Simulation summary

We ran PBEsol on Hf2PbGeO8 (space group Cmmm) and found that its unit cell volume is 288.0 Å³, its number of atoms in the cell is 24 and its volume per atom is 12.00 Å³.
We ran r2SCAN+rVV10 on MoRu4Al3 (space group P4/mmm) and found that its unit cell volume is 108.4 Å³, its number of atoms in the cell is 8 and its volume per atom is 13.55 Å³.
When GaSbSeTe2 (space group C2/m) is calculated with r2SCAN+rVV10, the unit cell volume (20 atoms) is 618.9 Å³ and the volume per atom is 30.95 Å³.
We ran TM on TaWMo4 (space group Cmmm) and found that its unit cell volume is 191.5 Å³ and its number of atoms in the cell is 12.
We ran r2SCAN on LaFeC (space group P4_2/mmc) and found that its unit cell volume (6 atoms) is 110.8 Å³.
We ran r2SCAN+SOC on ScPdCu (space group I4mm) and found that its unit cell volume (Z = 2) is 94.96 Å³.
We ran r2SCAN+U on RbK6Mo3O13 (space group P-1) and found that its unit cell volume is 882.3 Å³ and its number of formula units Z is 2.
When Cu3PSSe3 (space group Cm) is calculated with LDA, the unit cell volume is 298.3 Å³ and the number of atoms in the cell is 16.
When La2Ti2O7 pyrochlore is calculated with PBEsol, the unit cell volume (88 atoms) is 1110 Å³.
When La2GaTe (space group R-3m) is calculated with SevenNet-l3i5 (machine-learned potential) (remark: doubtful: it relaxed to a cell whose proportions differ from the given one's by over 8%), the unit cell volume (hexagonal axes, 12 atoms) is 402.0 Å³.
When CoAlRuCu (space group I4/mmm) is calculated with HISS, the unit cell volume is 204.8 Å³ and the number of formula units Z is 4.
We ran SevenNet-l3i5 (machine-learned potential) on Cs2KYNb2O8 (space group P3m1) and found that its unit cell volume is 288.3 Å³, its number of atoms in the cell is 14 and its volume per atom is 20.60 Å³.